{"compound": "orthorhombic BaZn2O3", "space_group": "Immm", "method": "an optimally tuned hybrid (PBE-based, with a spin-orbit correction)", "calculated excess of the least direct gap over the band gap, by the optimally tuned hybrid [eV]": 0.54}
{"compound": "SrSnS3", "space_group": "Pnma", "method": "an optimally tuned hybrid (PBE-based, with a spin-orbit correction)", "calculated excess of the least direct gap over the band gap, by the optimally tuned hybrid [eV]": 0.30}
{"compound": "orthorhombic BaTi4O9", "space_group": "Pmmn", "method": "an optimally tuned hybrid (PBE-based, with a spin-orbit correction)", "calculated excess of the least direct gap over the band gap, by the optimally tuned hybrid [eV]": 0.25}